With r²SCAN, we obtain for amorphous WNiBP alloy (atomic ratio W:Ni:B:P = 40:25:10:25) (remark: a learned potential made the glass; this method failed its lab check) a κe + κph at 300 K of 3.99 W/mK, a κe at 300 K of 3.53 W/mK and a κph at 300 K of 0.46 W/mK. With r²SCAN, we obtain for monoclinic Pd3Ag4Au2 (C2/m, #12) an electronic DOS at the Fermi energy of 0.24 per eV per atom. With HSE, we obtain for monoclinic Cr2PaNpO8 (C2, #5) a computed direct band gap of 2.97 eV. Calculations on an interstitial F atom in a-HfSiO4 (site-averaged) with r²SCAN (remark: the same calculation in HSE06 failed its lab check; a learned potential made the glass) yield a (0/1-) acceptor level above the valence band of 0.25 eV. With r²SCAN, we obtain for La6Ag2C (P21/c) a La-5d N(EF) per eV per La atom of 1.08, a La-4f N(EF) per eV per La atom of 0.092, an Ag-4d N(EF) per eV per Ag atom of 0.057 and a C-2p N(EF) per eV per C atom of 0.20. Calculations on orthorhombic Ba3SnO4 (Amm2, #38) with r²SCAN yield a directional harmonic mean hole mass ⟨1/mh*⟩⁻¹ of 0.735 m0 and an optical transition energy (median) of 7.114 eV. With vdW-DF-C09, we obtain for the (010) surface of Zr2TiN (Immm) (4.1 Å film) a vacuum work function of 2.8 eV. With r²SCAN, we obtain for monoclinic Ca5CdO6 (C2/m, #12) an average net Bader charge per Ca atom of 1.53 e, an average net Bader charge per Cd atom of 1.16 e and an average net Bader charge per O atom of -1.47 e.